With r2SCAN meta-GGA, we obtain for Mg5Ag6Al (Immm) a ρλ along the worst axis of 12.6 ×10⁻¹⁶ Ω m². With r²SCAN+U, we obtain for CoCu2LaRa2O7 (Pmmm, orthorhombic) (remark: One compound that might be among its lowest competing phases, Ra8Co7O21 (structure by analogy, space group Fdd2, with 72 atoms in its primitive cell), went uncalculated, so the energy above the hull may be too low) an energy above the ground-state hull of 29 meV atom⁻¹. With r²SCAN shifted to the HSE06 gap + SOC, we obtain for PbLu2F8 (C2/m) a photon energy at which the direct absorption coefficient reaches 1 μm⁻¹ of 6.29 eV, a calculated E_onset − Eg of 0.06 eV, a photon energy at which the direct absorption coefficient reaches 10 μm⁻¹ of 6.48 eV, a direct contribution to the absorption coefficient at 589 nm of 0.00 per μm and an ideal solar cell efficiency η (thickness L = 0.5 μm, direct absorption) of 0.0 %. Calculations on Cr3CoP6Te2O24 (P1, triclinic) with r²SCAN+U shifted to the HSE06 gap yield a calculated E_onset − Eg of 0.51 eV, a direct contribution to the absorption coefficient at 589 nm of 0.00 per μm and an ideal solar cell efficiency η (thickness L = 0.5 μm, direct absorption) of 7.3 %. Calculations on a bilayer with CaI2 on top of GeH with r²SCAN+rVV10 with HSE06 band edges yield a conduction band offset ΔEc (positive if lower in GeH) of 0.743 eV. With r2SCAN meta-GGA, we obtain for RbH3Te (Pnnm, orthorhombic) a Vzz at the Rb nucleus of 1.00 ×10²¹ V/m², an asymmetry parameter η of the Rb EFG tensor of 0.24, an absolute value of eQV_zz/h at the rubidium nucleus of 3.22 MHz, a highest ν_NQR(Rb) of 1.62 MHz, a Vzz at the Te nucleus of 85.0 ×10²¹ V/m² and an asymmetry parameter η of the Te EFG tensor of 0.06. With r²SCAN+rVV10, we obtain for Mo(110) deposited on LaAlO3(11−20) (remark: this method failed a lab check: a work of adhesion's change between two substrates) a reversible work per unit area to separate the interface into two free surfaces of 1.91 J/m^2, an adhesion work (no more than twice the surface energy of the metal) of 1.91 J/m^2 and a Young–Dupré contact angle of 116 degrees. Calculations on barium calcium manganese selenide (Ba2CaMnSe4) (P21/m, monoclinic) with r2SCAN meta-GGA yield a D_calc of 4.81 g cm⁻³, a decomposition energy ΔEd (compound minus competing phases) of 12 meV atom⁻¹ and a cohesive energy of 4.46 eV per atom. With r2SCAN meta-GGA, we obtain for NiPt3Ge (Pnma) a net magnetic moment μ of 0.00 μB/atom. With r2SCAN meta-GGA, we obtain for the (1 1 1) facet of niobium boride (Nb2B3) (Cmcm, orthorhombic) a γ_surf of 2.69 J/m^2. With r²SCAN+U+rVV10, we obtain for sodium iron bromide (NaFe3Br9) (Cc, monoclinic) a maximum spin moment within an atomic sphere of 3.86 μB, a splitting between spin-up and spin-down bands averaged over the top 1 eV of filled states of 0.012 eV, a splitting between spin-up and spin-down bands averaged over the bottom 1 eV of empty states of 0.004 eV and an energy difference E_non-AM − EAM between the most stable non-altermagnetic and altermagnetic orders of 0.6 meV per magnetic atom. With AM05, we obtain for HfB2O5 (P21/c) a rigidity modulus μ of the isotropic aggregate of 141 GPa, an isotropic modulus of elasticity E of 352 GPa, an orientation-averaged Poisson's ratio of 0.245, an elastic constant C11 of 402 GPa, an elastic constant C12 of 142 GPa and an elastic constant C13 of 106 GPa.